We ran r²SCAN on Sc2AlSi2 (Pbam) and found that its cell volume is 353.0 Å³ and its number of formula units Z is 4. We ran HSE06 on Nb3Si2 (P4/mbm) and found that its cell volume (10 atoms) is 156.9 Å³. We ran PET-OMat-S (machine-learned potential) on CeFeCoP2 (cerium iron cobalt phosphide) (No. 119) and found that its cell volume is 149.3 Å³ and its number of atoms in the cell is 10. When Hg3AsSe4Cl (P63mc) is calculated with r2SCAN+rVV10, the cell volume is 480.6 Å³, the number of atoms in the cell is 18 and the volume per atom is 26.70 Å³. We ran r²SCAN on ErPt intermetallic (No. 62) and found that its cell volume (8 atoms) is 169.5 Å³ and its volume per atom is 21.19 Å³. When KInCl4 (potassium indium chloride) (No. 88) is calculated with GGA-PBEsol, the cell volume is 710.6 Å³, the number of formula units Z is 4 and the volume per atom is 29.61 Å³. When ScLuB2S6 (No. 148) is calculated with r²SCAN, the cell volume (hexagonal axes) is 602.3 Å³ and the number of atoms in the cell is 30. We ran GGA-PBE on Zn3SSe2 (I-4m2) and found that its cell volume is 269.0 Å³, its number of formula units Z is 2 and its volume per atom is 22.41 Å³. We ran GGA-PBEsol on ZrNbGa intermetallic (No. 139) and found that its cell volume is 220.7 Å³, its number of formula units Z is 4 and its volume per atom is 18.39 Å³. We ran r²SCAN on Ba8Au2P (barium gold phosphide) (No. 12) and found that its cell volume (22 atoms) is 1102 Å³ and its volume per atom is 50.11 Å³. When NbTi intermetallic (No. 65) is calculated with r2SCAN+rVV10, the cell volume is 69.47 Å³, the number of formula units Z is 2 and the volume per atom is 17.37 Å³. We ran N12 on PbSnGe3Si3 (No. 6) and found that its cell volume (Z = 1) is 196.1 Å³. When Pt3C2O2 (No. 162) is calculated with GGA-PBEsol, the cell volume (Z = 2) is 226.2 Å³. When Ag3SeF2 (No. 71) is calculated with r2SCAN+SOC, the cell volume (12 atoms) is 201.1 Å³ and the volume per atom is 16.76 Å³. We ran HISS on MnFeIr6Al4 (C2/m) and found that its cell volume (24 atoms) is 321.1 Å³. When Ag6Mo10O33 (P-1) is calculated with RPBE (remark: it relaxed far from the starting structure), the cell volume (Z = 1) is 1007 Å³.